At the r²SCAN shifted to the HSE06 gap level, BaCu2S2 in P-3m1 shows a refractive index at 589 nm (E ⊥ c) of 3.03 and a n (E ∥ c, λ = 589 nm) of 3.43. At the r²SCAN+U level, ganomalite (Ca5Pb9MnSi9O33) shows a magnetic moment on the manganese atom of 4.32 μB. According to r2SCAN, TiNbAs2 in P21/m has an enthalpy of formation of -0.86 eV/atom. According to r²SCAN+U, Ac3NiAl2O9 in P-3m1 has an average volume per atom of 11.7 Å³ per atom. According to r2SCAN, MgFeRh2 in Fm-3m has a spontaneous magnetization of 0.92 T and a spin polarization ratio at the Fermi level of -3 %. At the r²SCAN+rVV10 level, a R-3 Mo3Te4 (10-11)/Pmc2_1 ScAlN2 (010) [wurtzite (10-10)] junction (remark: this method failed a lab check: work of separation) shows a separation work of 1.20 J/m2. At the r2SCAN level, Sr7Mn4O13 in P2_1/c shows an AFM–PM transition temperature TN of 190 K, a mean-field transition temperature TMF of 545 K, a Curie-Weiss temperature θCW of -565 K, a width of the magnon spectrum of 81 meV, a maximum magnon velocity of 24 km s⁻¹ and a lowest magnon propagation speed of 6.6 km s⁻¹. According to r²SCAN+rVV10, a P2_1/c MoO2 (10-1)/I-42d AgAlTe2 (101) junction (remark: this method failed a lab check: work of separation) has a separation work of 1.08 J/m2. At the HSE06 level, Li2MgZrTe4 in P2/m shows a theoretical smallest direct gap of 0.49 eV, a theoretical fundamental gap including spin–orbit effects of 0.18 eV and a theoretical smallest same-k valence-to-conduction gap with SOC of 0.18 eV. At the r2SCAN level, YRuIn3 in Pm-3m shows an Y-4d N(EF) per eV per Y atom of 0.30, a Ru-4d N(EF) per eV per Ru atom of 0.57, an In-5s N(EF) per eV per In atom of 0.028 and an In-5p N(EF) per eV per In atom of 0.16. According to r2SCAN, Ni5GaB2 in Immm has an occupation n_2p per B atom of 2.7 and a centroid of the occupied B 2p PDOS (EF = 0) of -4.78 eV. According to r²SCAN+rVV10, CsLiSrBr4 in P2_1/m has an unsigned quadrupole coupling constant (QCC) of Li of 0.028 MHz, a position of the highest-frequency peak in the lithium NQR spectrum of 0.014 MHz, a strontium electric field gradient (Vzz) of 3.88 ×10²¹ V/m², an EFG asymmetry parameter η at the Sr site of 0.96, an unsigned quadrupole coupling constant (QCC) of Sr of 28.6 MHz and a position of the highest-frequency peak in the strontium NQR spectrum of 4.39 MHz. At the r2SCAN level, CaPdCuAs2 in I-4m2 shows an ε″ (interband, 3 eV) of 11 and an ε″ (interband, 5 eV) of 6.6. According to r2SCAN, ScCu2Zn2 in I4/mmm has an unscreened intraband plasma energy of 6.89 eV, a lowest bare plasma energy over all polarisations of 6.14 eV, a lowest bulk plasmon energy of 12.61 eV, a LSPR quality factor −ε′/ε″ (λ = 633 nm) of 1.3, a solar absorptance of an opaque sample of 27 % and a VLT (10 nm film) of 43 %. At the r2SCAN level, La3Ag4Zn4 in Immm shows a La-5d N(EF) per eV per La atom of 1.63, a La-4f N(EF) per eV per La atom of 0.15, an Ag-4d N(EF) per eV per Ag atom of 0.052 and a Zn-3d N(EF) per eV per Zn atom of 0.011. At the PBEsol level, BaCa4Te5 in C2/m (remark: doubtful) shows an effective mass of electrons of 0.35 m_0.